First-principles data

## CuBr [Pa-3], ion: Cu, by: vacancy
the learned potential PET-MAD (on structures that it relaxed and DFT didn't) results
migration barrier for Cu by vacancies, by a learned potential: 0.14 eV
migration barrier for Cu by vacancies in all three directions, by a learned potential: 0.14 eV